Calculated properties

PET-OMat-S+D3(BJ) (machine-learned potential) predicts that Nb3TeI7 in P3m1 has a unit cell volume of 346.3 Å³ and a number of atoms in the cell of 11. SevenNet-l3i5 (machine-learned potential) gives Ta2MnPt9 in P4/mmm a cell volume V of 191.3 Å³ and a number of formula units Z of 1. vdW-DF3-opt2 predicts that W4Pd in Fmmm has a conventional cell volume (Z = 4) of 313.2 Å³. DFT-r2SCAN gives Fe4Al3B2 in P4/mmm a cell volume (18 atoms) of 181.1 Å³. DFT-r2SCAN gives TlSe2 in I4/mcm a unit cell volume of 337.1 Å³ and a number of formula units Z of 4. DFT-PBEsol predicts that PbSi3C2Ge2 in P3m1 has a conventional cell volume (8 atoms) of 128.2 Å³. DFT-HSE06 gives rhombohedral NbCsO3 in #160 a unit cell volume (hexagonal axes, 15 atoms) of 231.7 Å³. DFT (LDA) predicts that orthorhombic CuAgRuCo in #25 has a unit cell volume of 50.89 Å³ and a number of formula units Z of 1.